Computed values

We ran HSEsol on monoclinic Ca₂RhPdZn (Cm) and found that its unit cell volume is 202.3 Å³, its number of formula units Z is 2 and its volume per atom is 20.23 Å³.
When trigonal TiMoCN (P-3m1) is calculated with optB88-vdW, the cell volume is 82.04 Å³, the number of atoms in the cell is 8 and the volume per atom is 10.26 Å³.
When tetragonal MnInAs (P4/nmm) is calculated with r²SCAN, the cell volume (Z = 2) is 142.5 Å³.
When BaTiAs2 (P21/m) is calculated with r²SCAN, the volume of the conventional unit cell is 217.4 Å³ and the number of atoms in the cell is 8.
When Pu2Pt2Ge (P4/mbm) is calculated with PET-OMat-S (machine-learned potential) (remark: not the ground state), the cell volume (10 atoms) is 214.3 Å³.
We ran GGA-PBEsol on trigonal B₅AlP₅As (P3m1) and found that its cell volume (12 atoms) is 157.5 Å³.
When triclinic PtIn₂GeS₅ (P-1) is calculated with r2SCAN+rVV10, the unit-cell volume is 751.3 Å³ and the number of atoms in the cell is 36.
When Ta3Rh (Pm-3n) is calculated with r²SCAN, the volume of the unit cell is 135.7 Å³, the number of formula units Z is 2 and the volume per atom is 16.96 Å³.